| Formula | Space group | Functional | Remark | Result |
|---|---|---|---|---|
| CoMn2S3 | Cmc2_1 | r2SCAN+rVV10 | - | magnetic moment 0.00 μB/formula unit |
| La2N | R-3m | PBEsol | - | net moment per formula unit 0.00 μB |
| Sc3GaO4 | P3 | r2SCAN | - | total spin moment 0.00 μB per formula unit |
| A15 V3Sn | Pm-3n | HSE06 | in its own antiferromagnetic order | net magnetic moment 0.00 μB per formula unit |
| BiCuPdS3 | P2_12_12_1 | r2SCAN+rVV10 | - | total magnetic moment 0.00 μB per formula unit |
| Ba2VFeO5 | Cc | r2SCAN | - | magnetic moment 0.00 μB/formula unit |
| Mg5(PO4)3F | P6_3/m | r2SCAN | - | total magnetic moment 0.00 μB/formula unit |
| KCuF4 | I4/mcm | r2SCAN | - | magnetic moment per formula unit 0.00 μB |
| CrZr2NbN4 | P4/mmm | r2SCAN | - | magnetic moment 3.21 μB per formula unit |
| InSbO4 | P2_1/c | r2SCAN+rVV10 | - | net moment 0.00 μB/formula unit |
| CoNiSi | F-43m | LDA (VWN) | another spin order may be lower | total magnetic moment 0.95 μB/formula unit |
| CaHgCl4 | P2_1/c | r2SCAN+rVV10 | - | net magnetic moment 0.00 μB per formula unit |
| Hf3Pd | Cmcm | r2SCAN | - | total magnetic moment per formula unit 0.00 μB |
| RbTlPuF6 | P-31c | r2SCAN+U | - | magnetic moment 4.00 μB/formula unit |
| ScCoCuIn | F-43m | r2SCAN | - | magnetic moment 0.00 μB/formula unit |
| Na6NiF8 | Fm-3m | r2SCAN+U | - | total magnetic moment 2.00 μB per formula unit |
| Ba13Hg2Te13 | I4/mmm | r2SCAN | - | magnetic moment 0.00 μB/formula unit |
| ZnBeSe2 | P-4m2 | r2SCAN | - | total magnetic moment per formula unit 0.00 μB |
| V2TiMoS8 | Pmm2 | LAK | another spin order may be lower | net moment per formula unit 1.72 μB |
| Li2MgSiTe2Se2 | C2 | r2SCAN+rVV10 | - | magnetic moment 0.00 μB/formula unit |
| ZrTiN2 | R-3m | r2SCAN | - | net moment 0.00 μB/formula unit |
| Hf2Zr3TaC3N3 | P2/m | r2SCAN | - | total magnetic moment per formula unit 0.00 μB |
| Li2BaF4 | Ama2 | r2SCAN | - | magnetic moment 0.00 μB/formula unit |
| Sr2MnNi3As4 | P-4m2 | r2SCAN | - | magnetic moment 3.87 μB per formula unit |
| Bi3RuNb12O36 | Pm | r2SCAN | the magnetic order is undecided | magnetic moment per formula unit 5.00 μB |
| La3GeTe2 | Fddd | r2SCAN+D4 | - | net magnetic moment 0.00 μB/formula unit |
| Ta2Al3Co3 | C222 | LAK | doubtful; another spin order may be lower | total spin moment 3.76 μB/formula unit |
| La3Ag3Sb4 | I-43d | r2SCAN+rVV10 | - | total magnetic moment per formula unit 0.00 μB |
| NaNiGa2Al4 | P4/mmm | r2SCAN | - | magnetic moment 0.00 μB per formula unit |
| 1T-PtS2 | P-3m1 | r2SCAN+rVV10 | - | magnetic moment per formula unit 0.00 μB |
| CrRe2N2 | Pbcm | r2SCAN | - | net moment per formula unit 0.00 μB |
| K2NaP | R3m | r2SCAN | - | magnetic moment per formula unit 0.00 μB |